Calculated properties

Task: estimate the r²SCAN result for SnZnAu₆ [C2/m, no. 12] (remark: elastically unstable).
Answer: second-order elastic constant C44 18.8 GPa, second-order elastic constant C55 19.5 GPa, second-order elastic constant C66 -12.0 GPa, second-order elastic constant C15 7.6 GPa, second-order elastic constant C25 5.9 GPa and second-order elastic constant C35 6.0 GPa

Q: What does r²SCAN give for MoVZr [Imma, no. 74]?
A: The second-order elastic constant C11 is 268 GPa, the second-order elastic constant C12 is 124 GPa, the second-order elastic constant C13 is 147 GPa, the second-order elastic constant C22 is 211 GPa, the second-order elastic constant C23 is 133 GPa and the second-order elastic constant C33 is 219 GPa.

Q: What does r²SCAN give for Ho4RhIn [F-43m]?
A: The second-order elastic constant C11 is 115 GPa, the second-order elastic constant C12 is 45.1 GPa and the second-order elastic constant C44 is 34.8 GPa.

Q: What does r2SCAN+rVV10 give for C3H5N5O [P21/c]?
A: The second-order elastic constant C11 is 41.6 GPa, the second-order elastic constant C12 is 16.1 GPa, the second-order elastic constant C13 is 16.9 GPa, the second-order elastic constant C22 is 89.9 GPa, the second-order elastic constant C23 is 13.7 GPa and the second-order elastic constant C33 is 24.1 GPa.

Q: What does r2SCAN+rVV10 give for SnAlSe₂ [I4/mcm, no. 140]?
A: The second-order elastic constant C11 is 68.5 GPa, the second-order elastic constant C12 is 35.0 GPa, the second-order elastic constant C13 is 14.2 GPa, the second-order elastic constant C33 is 95.9 GPa, the second-order elastic constant C44 is 14.5 GPa and the second-order elastic constant C66 is 4.6 GPa.

Q: What does r²SCAN give for RhSb₂ [Pnnm, no. 58]?
A: The second-order elastic constant C44 is 45.3 GPa, the second-order elastic constant C55 is 83.1 GPa and the second-order elastic constant C66 is 101 GPa.

Q: What does r²SCAN give for GaCu₄La [Cmmm, no. 65]?
A: The second-order elastic constant C44 is 42.2 GPa, the second-order elastic constant C55 is 60.1 GPa and the second-order elastic constant C66 is 33.7 GPa.

Task: estimate the r²SCAN result for ordered RuAs₁.₅P₀.₅ [Pm, no. 6].
Answer: second-order elastic constant C44 83.5 GPa, second-order elastic constant C55 154 GPa, second-order elastic constant C66 156 GPa, second-order elastic constant C15 -2.6 GPa, second-order elastic constant C25 -1.5 GPa and second-order elastic constant C35 -5.7 GPa